Calculated properties

PbLuInS4 [Pnma, No. 62], element: Pb by a learned potential, harmonic, on a structure that the potential relaxed and DFT didn't → vibrational entropy at 298 K from a machine-learning potential 249.2 J/(mol K), centroid of the Pb partial VDOS from a machine-learned force field (MLFF) 57 1/cm, one-dimensional root-mean-square displacement of lead at 298 K (MLIP) 0.131 angstrom